Computed values

1. IrSi3BP4 (P1): DFT-PBE net magnetic moment 0.00 μB per formula unit
2. beta-PtBr2 (R-3): r2SCAN+rVV10 magnetic moment per formula unit 0.00 μB